At the r²SCAN level, double perovskite PtZnLa2O6 shows a Fröhlich polaron binding energy Ep (hole) of 152 meV and a large-polaron binding energy for electrons of 118 meV.

At the r²SCAN level, Mg2SiSe4 [Pnma] shows a Fröhlich polaron binding energy Ep (hole) of 56 meV and a large-polaron binding energy for electrons of 42 meV.

At the r²SCAN level, α-NbO5P shows a Fröhlich polaron binding energy Ep (hole) of 297 meV and a large-polaron binding energy for electrons of 309 meV.

At the r²SCAN level, tetragonal ordered Mg0.5Zn0.5Te [I-42d] shows a Fröhlich polaron binding energy Ep (hole) of 24 meV and a large-polaron binding energy for electrons of 12 meV.